DFT results

compound  space group  system  functional  remark  result
V2HfS4Se2  P-3m1  -  LDA (VWN)  -  net moment 0.22 μB/atom
non-crystalline germanium-antimony-selenium (11 at.% Ge, 25 at.% Sb and 64 at.% Se)  -  -  r²SCAN+rVV10  a learned potential made the glass  mean Born charge (Ge) 2.57 e; mean Born charge (Sb) 2.98 e; mean Born charge (Se) -1.60 e
half-Heusler BiPtSc  -  holes  HSE06+SOC  -  highest power factor over relaxation time (with a coefficient of at least 100 microvolt per K, 900 K) 19 ×10¹⁰ W/(m K² s)
CuBiS  P1  (001) face  the study of adsorption in HSE06+D4 (starting from r²SCAN's structures)  on one of two sides that nearly tie  adsorption energy of COOH by HSE06+D4 0.21 eV; adsorption energy of COOH less that of HCOO by HSE06+D4 1.08 eV